Computed values

crystal & symmetry & method & result \\
\hline
Sr2WN3 & P-1 & DFT-r2SCAN & C44 48.1 GPa; C55 30.0 GPa; C66 38.9 GPa; C14 2.7 GPa; C15 -4.9 GPa; C16 -7.2 GPa \\
K2Al2O3F2 & C2/m & DFT-r2SCAN & C44 17.3 GPa; C55 24.3 GPa; C66 15.1 GPa; C15 3.6 GPa; C25 0.2 GPa; C35 -0.9 GPa \\